We ran r²SCAN on CsTe<sub>2</sub>O<sub>6</sub> in R-3m, rhombohedral and found that its unit cell volume (hexagonal axes, Z = 6) is 852.1 Å³. When rock salt LaSe is calculated with DFT-LDA, the conventional cell volume (Z = 4) is 213.7 Å³ and the volume per atom is 26.71 Å³. When C<sub>2</sub>N<sub>2</sub>H<sub>5</sub>Cl in Cmc2<sub>1</sub>, orthorhombic is calculated with SevenNet-0+D3(BJ) (machine-learned potential) (remark: doubtful: it relaxed to a cell whose proportions differ from the given one's by over 8%), the cell volume V is 476.3 Å³ and the number of formula units Z is 4. We ran r²SCAN+U on cerium plutonium bromide (CePu<sub>2</sub>Br<sub>8</sub>) in Cm, monoclinic and found that its conventional cell volume (22 atoms) is 730.2 Å³. When magnesium zinc oxide (MgZnO<sub>2</sub>) in R-3m, rhombohedral is calculated with MACE-MPA-0 (machine-learned potential), the volume of the conventional unit cell (hexagonal axes, 24 atoms) is 238.4 Å³. We ran EAM (force field) on intermetallic CoFe in R-3m, rhombohedral and found that its unit cell volume (hexagonal axes) is 67.77 Å³ and its number of atoms in the cell is 6. When intermetallic Ba<sub>2</sub>Ag<sub>3</sub>Ga in Pmm2, orthorhombic is calculated with r²SCAN, the cell volume V is 175.9 Å³ and the number of atoms in the cell is 6. We ran vdW-DF-C09 on NiCu2 in Fm-3m and found that its cell volume is 157.1 Å³ and its number of formula units Z is 4.